Simulation summary

AgSbF6 (silver(I) hexafluoroantimonate) in Ia-3, Ni(Sb); r2SCAN with HSE06 band edges (remark: further charges may be stable); ε(2-/3-) − E_v 3.52 eV
Al4As3In2P3 in P3m1; DFT-LDA (remark: doubtful: it includes the strain energy of another functional's geometry); ΔH_f -0.40 eV per atom
Cs4Cu4Te3Se in Cm, -4.5% uniaxial strain along [100]; GGA-PBEsol; lowest zone-center optical phonon frequency (negative if imaginary) 15.22 cm⁻¹; average high-frequency dielectric constant 4.862; long-wavelength refractive index n_∞ averaged over polarisation directions 2.205
HfZrFeSi2 in C2/m; r²SCAN; mean atoms-in-molecules (AIM) charge on Hf 1.36 e; mean atoms-in-molecules (AIM) charge on Zr 1.50 e; mean atoms-in-molecules (AIM) charge on Fe -0.52 e; mean atoms-in-molecules (AIM) charge on Si -1.17 e